First-principles data

We ran AMSET without the carriers' screening of phonons (r²SCAN's bands fitted to HSE06's, with spin-orbit coupling) on InSbSe3 (C2/m) (temperature: 600, bands: hse06, carriers: electrons, doping: 19) and found that its n-type carrier mobility at 600 K computed with AMSET is 41 cm2/V·s, its AMSET electron mobility along the second-best axis at 600 K is 47 cm2/V·s, its ratio of POP to total scattering rate for electrons in the pristine crystal at T = 600 K is 99 %, its inverse electron lifetime due to polar phonons in the impurity-free crystal at 600 K is 143.8 per ps, its μ_e (n = 10¹⁹ cm⁻³, 600 K, AMSET) is 38 cm2/V·s and its electron conductivity σ_n at 600 K (10¹⁹ electrons/cm³, AMSET) is 60 S/cm.